- Rb2MnFeC6N6 [Fm-3m], +0.5% [111] uniaxial strain: DFT (r2SCAN) volume 15.6 Å^3/atom
- Sc-Mg-Hf compound ScMg4Hf [P4/mmm]: DFT (r2SCAN) volume 22.3 Å^3/atom
- Ca2LaAl6 [P6/mmm]: DFT (r2SCAN) volume 23.5 Å^3/atom
- 2H-NbS2 [P63/mmc]: rev-vdW-DF2 volume 19.1 Å^3/atom